[r²SCAN] B-holmium oxide: unit cell volume (Z = 6) = 402.0 Å³, volume per atom = 13.40 Å³
[MACE-MPA-0 (machine-learned potential)] ScIn2GaO6 (#146): unit cell volume (hexagonal axes, 30 atoms) = 360.6 Å³
[GGA-PBEsol] FeCoNi3 (#44): unit cell volume = 105.4 Å³, number of formula units Z = 2, volume per atom = 10.54 Å³
[PBE+D3(BJ)] tantalum nickel sulfide (#63): unit cell volume (32 atoms) = 605.7 Å³
[DFT-LDA] WAg2Cu (#123): unit cell volume = 58.22 Å³, number of atoms in the cell = 4
[GGA-PBEsol] Ce2CoRuSi2 (#115): unit cell volume = 109.8 Å³, number of formula units Z = 1, volume per atom = 18.30 Å³
[PET-OMAD-S (machine-learned potential)] scandium(III) telluride (#70): unit cell volume = 2284 Å³, number of atoms in the cell = 80
[r²SCAN] TaGe (#141): unit cell volume (Z = 4) = 132.0 Å³
[optB88-vdW] CsLi5Bi2 (#156): unit cell volume = 230.2 Å³, number of formula units Z = 1
[r²SCAN] BaAgScTe3 (Cmcm): unit cell volume = 744.2 Å³, number of atoms in the cell = 24
[LAK] CuNiP (#216): unit cell volume = 157.1 Å³, number of formula units Z = 4
[r²SCAN] Co7Ni (#225): unit cell volume (Z = 4) = 344.3 Å³
[rev-vdW-DF2] C3H9Br2IS (#15): unit cell volume = 1907 Å³, number of atoms in the cell = 128
[PET-MAD-S 1.6 (machine-learned potential)] Y3Lu3Al2N (#42): unit cell volume (36 atoms) = 842.6 Å³, volume per atom = 23.41 Å³
[EAM (force field)] W3Mo3Al2 (#115) (remark: doubtful: it relaxed to a cell whose proportions differ from the given one's by over 8%): unit cell volume = 129.6 Å³, number of formula units Z = 1
[r²SCAN] CaTaO3 (R3c): unit cell volume (hexagonal axes, Z = 6) = 370.3 Å³, volume per atom = 12.34 Å³
[r²SCAN] RhPtAl2 (#65): unit cell volume = 110.6 Å³, number of atoms in the cell = 8
[r²SCAN] cesium auride (#225): unit cell volume (Z = 4) = 384.3 Å³, volume per atom = 48.04 Å³
[r²SCAN] CsAu3Ge (P4mm): unit cell volume = 126.1 Å³, number of atoms in the cell = 5
[PET-OMAD-S (machine-learned potential)] Mg2ZnSi (#38): unit cell volume (8 atoms) = 148.3 Å³, volume per atom = 18.54 Å³
[r²SCAN] Ca2Pd2Cu (#43): unit cell volume (Z = 8) = 826.3 Å³, volume per atom = 20.66 Å³
[DFT-LDA] rutile niobium dioxide: unit cell volume (6 atoms) = 68.64 Å³
[BEEF-vdW] CuNiGe3O8 (Cm): unit cell volume (26 atoms) = 281.9 Å³
[r²SCAN+U] Li2Co2(SO4)3 (#82): unit cell volume = 507.3 Å³, number of formula units Z = 2, volume per atom = 13.35 Å³
[DFT-LDA] AlB4NP4 (#160): unit cell volume (hexagonal axes) = 341.1 Å³, number of atoms in the cell = 30, volume per atom = 11.37 Å³
[N12] Cs2NiPdCoS4 (#12): unit cell volume (Z = 2) = 451.2 Å³
[mBEEF] Li3SbS4 (I4/mmm): unit cell volume = 282.3 Å³, number of formula units Z = 2
[MACE-MPA-0 (machine-learned potential)] In5AlN5P (#156): unit cell volume (Z = 1) = 198.0 Å³
[GGA-PBE] HfSnSi2O8 (#8): unit cell volume (24 atoms) = 274.6 Å³
[r²SCAN] Ca2OSe (#47): unit cell volume = 327.7 Å³, number of formula units Z = 4
[PBE+D3(BJ)] Cd2SSe (#156): unit cell volume = 109.1 Å³, number of formula units Z = 1
[r²SCAN] RbSr2ReO6 (#2): unit cell volume = 305.8 Å³, number of formula units Z = 2